First-principles data

DFT (LDA) predicts that AsPSr3 (Pmmn, No. 59) has a volume of the conventional unit cell (Z = 2) of 302.5 Å³ and a volume per atom of 30.25 Å³.

DFT (LDA) gives Ru2NiAl3 (P-3m1) a volume of the conventional unit cell of 74.42 Å³, a number of formula units Z of 1 and a volume per atom of 12.40 Å³.

DFT-PBEsol gives LiNbO3-type O3PbZn a volume of the conventional unit cell (hexagonal axes) of 366.5 Å³, a number of formula units Z of 6 and a volume per atom of 12.22 Å³.

DFT-PBEsol predicts that ordered Hf0.5Zr0.5WO4 (C222, No. 21) has a volume of the conventional unit cell of 298.9 Å³, a number of atoms in the cell of 24 and a volume per atom of 12.46 Å³.

DFT-PBE gives Si4TiW (Amm2, No. 38) a volume of the conventional unit cell of 170.1 Å³, a number of atoms in the cell of 12 and a volume per atom of 14.17 Å³.

r2SCAN+SOC predicts that Nb4Ta3 (I4/mmm, No. 139) has a volume of the conventional unit cell of 252.5 Å³, a number of atoms in the cell of 14 and a volume per atom of 18.04 Å³.

r2SCAN+rVV10 gives Fr5InTe4 (I222, No. 23) a volume of the conventional unit cell of 1136 Å³ and a number of atoms in the cell of 20.

MS1 predicts that K2NaLaF6 (P4/mcc) has a volume of the conventional unit cell of 365.1 Å³ and a number of formula units Z of 2.

SevenNet-l3i5 (machine-learned potential) predicts that GaGeRu (F-43m, No. 216) has a volume of the conventional unit cell (12 atoms) of 208.7 Å³ and a volume per atom of 17.39 Å³.

DFT-r2SCAN predicts that As3BaCu2Mn2 (P-4m2, No. 115) has a volume of the conventional unit cell of 161.3 Å³ and a number of formula units Z of 1.

DFT-r2SCAN predicts that InRh2Th (P6_3/mmc, No. 194) has a volume of the conventional unit cell (8 atoms) of 162.6 Å³.

r2SCAN+rVV10 predicts that As8Bi7IrS24 (P1, No. 1) has a volume of the conventional unit cell of 939.2 Å³ and a number of formula units Z of 1.

DFT-PBE gives beta1-AlCu3 (Fm-3m, No. 225) a volume of the conventional unit cell (Z = 4) of 201.3 Å³.

DFT-PBEsol predicts that L10 NiPt has a volume of the conventional unit cell (Z = 1) of 25.65 Å³ and a volume per atom of 12.83 Å³.

DFT-r2SCAN predicts that CuIn5Yb (P4/mmm, No. 123) has a volume of the conventional unit cell of 161.4 Å³, a number of atoms in the cell of 7 and a volume per atom of 23.05 Å³.

r2SCAN+rVV10 predicts that Sb2SnZn2 (I4cm, No. 108) has a volume of the conventional unit cell (Z = 4) of 500.8 Å³.

PBE+D3(BJ) gives HfSSe (Cm, No. 8) a volume of the conventional unit cell (18 atoms) of 413.8 Å³.

DFT-r2SCAN gives BLaS3 (Pna2_1, No. 33) a volume of the conventional unit cell (Z = 4) of 425.8 Å³ and a volume per atom of 21.29 Å³.

DFT-PBEsol predicts that ordered Fe3Ga2Si2.5Ge1.5 (Amm2, No. 38) has a volume of the conventional unit cell of 455.8 Å³, a number of atoms in the cell of 36 and a volume per atom of 12.66 Å³.

MS1 gives CNa (Immm, No. 71) a volume of the conventional unit cell of 140.4 Å³, a number of formula units Z of 4 and a volume per atom of 17.55 Å³.

EAM (force field) predicts that FeNi2 (Fmmm, No. 69) has a volume of the conventional unit cell (Z = 4) of 125.8 Å³ and a volume per atom of 10.48 Å³.

DFT-HSE06 predicts that MgCdS2 (Pmc21) has a volume of the conventional unit cell of 192.4 Å³, a number of atoms in the cell of 8 and a volume per atom of 24.05 Å³.

PBE+D3(BJ) predicts that BrHfN (Pmmn, No. 59) has a volume of the conventional unit cell of 126.6 Å³ and a number of formula units Z of 2.

DFT-r2SCAN predicts that Ag2AsBa8P (C2/m, No. 12) has a volume of the conventional unit cell of 1242 Å³ and a number of formula units Z of 2.